Calculated properties

## K2LiOs2O6 [R-3]
DFT (PBE) results
unit cell volume (hexagonal axes, 33 atoms): 472.3 Å³

## In2TaNb2S6 [R32]
r2SCAN+rVV10 results
unit-cell volume (hexagonal axes): 711.8 Å³
number of formula units Z: 3

## U2FeAl20 [I-42m]
DFT (r2SCAN) results
unit cell volume (Z = 4): 1604 Å³

## TaVPd2Al2 [P-4m2]
DFT (PBEsol) results
unit cell volume (6 atoms): 103.2 Å³

## Rh3Al5 [P4mm]
DFT (r2SCAN) results
volume of the unit cell (Z = 1): 117.2 Å³

## AuSbAs2 [I-42d]
DFT (r2SCAN) results
conventional cell volume: 433.6 Å³
number of atoms in the cell: 16
volume per atom: 27.10 Å³

## AuNi2 [Immm]
MACE-MPA-0 (machine-learned potential) results
unit cell volume (6 atoms): 79.96 Å³

## V4CrMn5 [P4/mmm]
DFT (r2SCAN) results
volume of the unit cell (Z = 1): 135.1 Å³

## Pb2SeTe [C2/m]
PET-OMAD-S (machine-learned potential) results
cell volume: 741.4 Å³
number of formula units Z: 6
volume per atom: 30.89 Å³

## Al [R-3c]
DFT (PBE) results
unit cell volume (hexagonal axes): 408.1 Å³
number of atoms in the cell: 24

## PtCuAl [P3m1]
DFT (r2SCAN) results
volume of the unit cell (Z = 1): 41.98 Å³

## YMnTi2O6 [P42/nmc]
DFT (r2SCAN) results
unit-cell volume: 435.2 Å³
number of formula units Z: 4
volume per atom: 10.88 Å³

## CoGe [Pm-3m]
DFT (r2SCAN) results
volume of the unit cell: 24.32 Å³
number of atoms in the cell: 2
volume per atom: 12.16 Å³

## Lu3ZrTe4 [Pm-3m]
DFT (PBE) results
cell volume: 217.0 Å³
number of atoms in the cell: 8

## Zn2SSe [R3m]
Stillinger-Weber (force field) results
unit cell volume (hexagonal axes): 257.2 Å³
number of atoms in the cell: 12

## Na2CuV2F14 [P-1]
r2SCAN+U+rVV10 results
cell volume: 478.0 Å³
number of formula units Z: 2
volume per atom: 12.58 Å³